Sc5Zr [P-62m] | DFT-r2SCAN | plasma frequency 2.12 eV | rms Fermi velocity 2.11 ×10⁵ m/s | resistivity times mean free path 24.8 ×10⁻¹⁶ Ω m² | lowest plasma frequency 1.78 eV | highest plasma frequency 2.68 eV | resistivity times mean free path along best axis 15.2 ×10⁻¹⁶ Ω m²
Mg(OH)Cl [P63mc] | r2SCAN+rVV10 | exfoliation energy 59.8 meV/Å² | exfoliation energy 146 meV/atom | exfoliation energy without relaxing the layer 87.6 meV/Å² | layer step in vacuum level 4.86 eV | layer thickness between outermost nuclei 3.40 Å
Mg4MnPd5 [P4/mmm] | DFT-r2SCAN | nearest neighbours (Mn–Pd) 2.71 Å | nearest neighbours (Mg–Pd) 2.74 Å
amorphous Sn64W20Al16 oxide | r2SCAN+rVV10 (remark: a learned potential made the glass) | harmonic heat capacity (100 K) 0.156 J/(g K) | harmonic heat capacity (150 K) 0.232 J/(g K) | harmonic heat capacity (200 K) 0.293 J/(g K) | harmonic heat capacity (250 K) 0.339 J/(g K) | harmonic heat capacity (300 K) 0.375 J/(g K) | harmonic heat capacity (400 K) 0.422 J/(g K)
NbN [I41md], (110) surface, 5.1 Å film | DFT-PBEsol | surface electron affinity 2.9 eV
amorphous Si37Ta34Hf29 oxide | r2SCAN+rVV10 (remark: a learned potential made the glass) | harmonic heat capacity (100 K) 0.145 J/(g K) | harmonic heat capacity (150 K) 0.213 J/(g K) | harmonic heat capacity (200 K) 0.268 J/(g K) | harmonic heat capacity (250 K) 0.311 J/(g K) | harmonic heat capacity (300 K) 0.345 J/(g K) | harmonic heat capacity (400 K) 0.392 J/(g K)
La2Pd3AgSb4 [P-4m2] | DFT-r2SCAN | colour CIELAB (L*) 76 | colour CIELAB (a*) -1 | colour CIELAB (b*) 1 | colour CIELAB (C*) 1
LiNpClF4 [C2/m] | DFT-r2SCAN | electron effective mass 19.00 m_e
NiGeSe [P21/c] | DFT-r2SCAN (remark: metallic, and in good metals electrons carry most of the heat) | bulk over shear modulus 1.76 | longitudinal sound speed 5.24 km/s | transverse sound speed 2.98 km/s | mean sound speed 3.31 km/s | Debye temperature 386 K | minimum lattice thermal conductivity 0.95 W/(m K)
Rb2U2ZrS6 [C2/m] | r2SCAN+rVV10 | electrons per atom (filled shells, Rb 4p) 6.0 | band centre from the Fermi level (filled shells, Rb 4p) -12.33 eV | electrons per atom (filled shells, U 6d) 2.2 | electrons per atom (filled shells, U 5f) 3.0 | band centre from the Fermi level (filled shells, U 5f) -0.78 eV | electrons per atom (filled shells, Zr 4d) 2.6
CuCrF8 [Cmcm] | r2SCAN+U+rVV10 | density 3.20 g/cm³ | energy above competing phases 27 meV/atom
BaV2TeO8 [P21/c], Te on the Ba site | r2SCAN with HSE06 band edges (remark: From another starting structure this defect rearranged the whole cell, so a lower form exists, its energies are upper limits, and its levels may be wrong) | emission width at 300 K (hole capture at charge +1) 0.63 eV
SrNb8O14 [Pbam] | r2SCAN + SOC (remark: The undoped crystal's own electrons and holes change the coefficient by 10 μV/K or more up to 10¹⁸ per cm³ at 300 K, up to 10²⁰ at 600 K and up to 10²¹ at 900 K, and the second set's often at heavier doping and lower temperature too. Those values, of which some even have their sign reversed, hang on the gap, and on giving electrons and holes the same relaxation time. r2SCAN usually makes a gap too narrow. HSE06 gives these bands a gap of 0.92 eV) | undoped conductivity over relaxation time (c, 300 K) 0.0042 ×10¹⁸ per Ω m s | undoped conductivity over relaxation time (c, 600 K) 0.50 ×10¹⁸ per Ω m s | undoped conductivity over relaxation time (c, 900 K) 2.9 ×10¹⁸ per Ω m s
Hf2Mn3Ge [P63/mmc] | DFT-r2SCAN | states at the Fermi level 0.47 per eV per atom
Ba2CaIn2Sb4 [C2/m] | rMS-RPBEl | density of states within about 0.4 eV of the Fermi level 0.217 states/eV per atom
VMn5Al4 [P4/mmm] | DFT-r2SCAN | interband ε2 (3 eV) 16 | interband ε2 (5 eV) 7.1